Calculated properties

LaN₂Sc (space group R3m, no. 160) | r2SCAN meta-GGA | volume 14.8 A^3/atom